{"formula": "MgAlInSiO6", "sg": "R3", "xc": "MACE-MPA-0 (machine-learned potential)", "volume of the conventional unit cell (hexagonal axes, Z = 3) [Å³]": 297.6, "volume per atom [Å³]": 9.920}
{"formula": "wurtzite AlN", "sg": "P63mc", "xc": "PET-OMAD-S (machine-learned potential)", "volume of the conventional unit cell (Z = 2) [Å³]": 41.86}
{"formula": "FeV2NbO8", "sg": "#12", "xc": "DFT (PBE)", "remark": "not the ground state", "volume of the conventional unit cell (24 atoms) [Å³]": 254.5}
{"formula": "AlGa3S2Se4", "sg": "#8", "xc": "hybrid DFT (HSE06)", "volume of the conventional unit cell [Å³]": 557.1, "number of atoms in the cell": 20, "volume per atom [Å³]": 27.85}
{"formula": "MnOsAl3", "sg": "P4/mmm", "xc": "DFT (r2SCAN)", "volume of the conventional unit cell (10 atoms) [Å³]": 138.3}
{"formula": "VRu2MoN4", "sg": "#164", "xc": "SevenNet-0 (machine-learned potential)", "volume of the conventional unit cell (8 atoms) [Å³]": 74.42, "volume per atom [Å³]": 9.302}
{"formula": "Ni4SiB", "sg": "#62", "xc": "DFT (r2SCAN)", "volume of the conventional unit cell [Å³]": 232.8, "number of formula units Z": 4}
{"formula": "Li2AgBiCl6", "sg": "#146", "xc": "PET-MAD-S 1.6+D3(BJ) (machine-learned potential)", "volume of the conventional unit cell (hexagonal axes) [Å³]": 675.4, "number of formula units Z": 3}
{"formula": "zircon-type LuPO4", "sg": "#141", "xc": "PBE0", "volume of the conventional unit cell (24 atoms) [Å³]": 277.2}
{"formula": "PdV2AsTe", "sg": "#11", "xc": "DFT (r2SCAN)", "volume of the conventional unit cell [Å³]": 182.6, "number of atoms in the cell": 10, "volume per atom [Å³]": 18.26}
{"formula": "K2SnSe3", "sg": "#64", "xc": "r2SCAN+rVV10", "volume of the conventional unit cell (Z = 8) [Å³]": 1407}
{"formula": "SiSn", "sg": "#187", "xc": "WC", "volume of the conventional unit cell [Å³]": 107.4, "number of atoms in the cell": 4}
{"formula": "MnFeO3", "sg": "#146", "xc": "r2SCAN+U", "volume of the conventional unit cell (hexagonal axes) [Å³]": 302.4, "number of formula units Z": 6, "volume per atom [Å³]": 10.08}
{"formula": "ScGeTe", "sg": "#129", "xc": "DFT (r2SCAN)", "volume of the conventional unit cell (Z = 2) [Å³]": 133.7}
{"formula": "Cu3SbTe2S2", "sg": "Cmm2", "xc": "DFT (PBEsol)", "volume of the conventional unit cell [Å³]": 366.3, "number of formula units Z": 2, "volume per atom [Å³]": 22.89}
{"formula": "cubic Laves phase LuCo2", "xc": "DFT (r2SCAN)", "volume of the conventional unit cell (Z = 8) [Å³]": 350.9}
{"formula": "pyrite-type RuS2", "xc": "DFT (PBE)", "volume of the conventional unit cell (12 atoms) [Å³]": 180.0}
{"formula": "AgBr2Cl6", "sg": "#15", "xc": "r2SCAN+rVV10", "volume of the conventional unit cell (Z = 4) [Å³]": 1114}
{"formula": "MgHg3S2Se2", "sg": "#160", "xc": "CAM-B3LYP+SOC", "volume of the conventional unit cell (hexagonal axes) [Å³]": 643.1, "number of formula units Z": 3, "volume per atom [Å³]": 26.80}
{"formula": "BaCaZnMg", "sg": "#216", "xc": "vdW-DF-cx", "volume of the conventional unit cell (16 atoms) [Å³]": 501.9}
{"formula": "ZnTiN2", "sg": "I-42d", "xc": "DFT (PBEsol)", "volume of the conventional unit cell [Å³]": 188.7, "number of formula units Z": 4}
{"formula": "BaMgAu", "sg": "#189", "xc": "DFT (PBEsol)", "volume of the conventional unit cell (9 atoms) [Å³]": 252.0}
{"formula": "Cu5Si", "sg": "#189", "xc": "DFT (PBEsol)", "volume of the conventional unit cell (6 atoms) [Å³]": 68.78}
{"formula": "CsWO3F", "sg": "#2", "xc": "DFT (r2SCAN)", "volume of the conventional unit cell [Å³]": 222.8, "number of formula units Z": 2}